{"formula": "ZrCuAl", "sg": "Imm2", "xc": "r2SCAN", "heat of formation [eV per atom]": -0.43}
{"formula": "Zr3Pb", "sg": "P63/mmc", "xc": "r²SCAN+rVV10", "heat of formation [eV per atom]": -0.25}
{"formula": "rubidium calcium protactinium selenide Rb2CaPaSe4", "sg": "P2/m", "xc": "r²SCAN+rVV10", "heat of formation [eV per atom]": -1.81}
{"formula": "Ba2TmRuO6", "sg": "Fm-3m", "xc": "r2SCAN", "heat of formation [eV per atom]": -2.80}
{"formula": "intermetallic LaMgPd4Ga2", "sg": "R-3m", "xc": "r2SCAN", "heat of formation [eV per atom]": -0.76}
{"formula": "Mg0.75Zn0.25Te", "sg": "P63mc", "case": "random alloy", "xc": "r²SCAN+rVV10", "heat of formation [eV per atom]": -0.89}
{"formula": "intermetallic Ba2Ga", "sg": "I4/mcm", "xc": "OFR2", "remark": "doubtful: it includes the strain energy of another functional's geometry", "heat of formation [eV per atom]": -0.24}
{"formula": "LiBaB9O15", "sg": "R-3c", "xc": "SCAN", "heat of formation [eV per atom]": -2.73}
{"formula": "sodium iron sulfide Na3FeS3", "sg": "P2_1/c", "xc": "r2SCAN", "heat of formation [eV per atom]": -1.12}
{"formula": "Na2Si2O5 (sodium disilicate)", "sg": "Pna2_1", "xc": "r2SCAN", "heat of formation [eV per atom]": -2.73, "measured": "Na2Si2O5 (phase not stated): formation enthalpy -2398 kJ/mol (298 K)"}
{"formula": "AuAg", "sg": "Pmmn", "xc": "PBEsol", "heat of formation [eV per atom]": -0.04, "measured": "Ag0.5Au0.5 (alloy, Fm-3m): formation enthalpy -0.95 kcal/mol (solid solution)"}
{"formula": "magnesium rhodium indium boride Mg2Rh4In2B", "sg": "I4/mmm", "xc": "r2SCAN", "heat of formation [eV per atom]": -0.53}